1. rhombohedral Cu2Cr3HfSe8 [#166]: r²SCAN root-mean-square displacement of Cu along one axis at 298 K 0.104 Å, root-mean-square displacement of Cr along one axis at 298 K 0.086 Å, root-mean-square displacement of Hf along one axis at 298 K 0.104 Å, root-mean-square displacement of Se along one axis at 298 K 0.088 Å
2. TiOCl [Pmmn]: r2SCAN+U+rVV10 root-mean-square displacement of Ti along one axis at 298 K 0.082 Å, root-mean-square displacement of O along one axis at 298 K 0.089 Å, root-mean-square displacement of Cl along one axis at 298 K 0.123 Å
3. SrMgSn [Pnma]: r²SCAN root-mean-square displacement of Sr along one axis at 298 K 0.107 Å, root-mean-square displacement of Mg along one axis at 298 K 0.113 Å, root-mean-square displacement of Sn along one axis at 298 K 0.097 Å
4. rhombohedral Rb2Sn2O3 [#166]: r²SCAN root-mean-square displacement of Rb along one axis at 298 K 0.134 Å, root-mean-square displacement of Sn along one axis at 298 K 0.103 Å, root-mean-square displacement of O along one axis at 298 K 0.153 Å
5. tetragonal Nb2Co2AlSb [#122]: r²SCAN root-mean-square displacement of Nb along one axis at 298 K 0.058 Å, root-mean-square displacement of Co along one axis at 298 K 0.059 Å, root-mean-square displacement of Al along one axis at 298 K 0.068 Å, root-mean-square displacement of Sb along one axis at 298 K 0.059 Å
6. trigonal Li3SmSb2 [#164]: r²SCAN root-mean-square displacement of Li along one axis at 298 K 0.143 Å, root-mean-square displacement of Sm along one axis at 298 K 0.091 Å, root-mean-square displacement of Sb along one axis at 298 K 0.090 Å
7. rhombohedral calcium manganate [#148]: r2SCAN+U root-mean-square displacement of Ca along one axis at 298 K 0.084 Å, root-mean-square displacement of Mn along one axis at 298 K 0.061 Å, root-mean-square displacement of O along one axis at 298 K 0.083 Å
8. orthorhombic LiCrCl4 [#74]: r2SCAN+U root-mean-square displacement of Li along one axis at 298 K 0.165 Å, root-mean-square displacement of Cr along one axis at 298 K 0.109 Å, root-mean-square displacement of Cl along one axis at 298 K 0.125 Å
9. Sr3Si2P4 [C2/c]: r2SCAN+rVV10 root-mean-square displacement of Sr along one axis at 298 K 0.099 Å, root-mean-square displacement of Si along one axis at 298 K 0.084 Å, root-mean-square displacement of P along one axis at 298 K 0.090 Å
10. rhombohedral K4MnBr6 [#167]: r2SCAN+U+rVV10 root-mean-square displacement of K along one axis at 298 K 0.170 Å, root-mean-square displacement of Mn along one axis at 298 K 0.131 Å, root-mean-square displacement of Br along one axis at 298 K 0.149 Å
11. hexagonal BaP [#189]: r2SCAN+rVV10 root-mean-square displacement of Ba along one axis at 298 K 0.107 Å, root-mean-square displacement of P along one axis at 298 K 0.114 Å
12. orthorhombic SrCu2O3 [#65]: r²SCAN root-mean-square displacement of Sr along one axis at 298 K 0.081 Å, root-mean-square displacement of Cu along one axis at 298 K 0.079 Å, root-mean-square displacement of O along one axis at 298 K 0.092 Å
13. Al2CO [I-42d]: r²SCAN root-mean-square displacement of Al along one axis at 298 K 0.064 Å, root-mean-square displacement of C along one axis at 298 K 0.066 Å, root-mean-square displacement of O along one axis at 298 K 0.067 Å
14. Hf8C5N3 [R-3m]: r²SCAN root-mean-square displacement of Hf along one axis at 298 K 0.049 Å, root-mean-square displacement of C along one axis at 298 K 0.057 Å, root-mean-square displacement of N along one axis at 298 K 0.060 Å
15. BeGeP2 [I-42d]: r²SCAN root-mean-square displacement of Be along one axis at 298 K 0.086 Å, root-mean-square displacement of Ge along one axis at 298 K 0.073 Å, root-mean-square displacement of P along one axis at 298 K 0.074 Å
16. tetragonal BaCu2O2 [#141]: r²SCAN root-mean-square displacement of Ba along one axis at 298 K 0.105 Å, root-mean-square displacement of Cu along one axis at 298 K 0.124 Å, root-mean-square displacement of O along one axis at 298 K 0.121 Å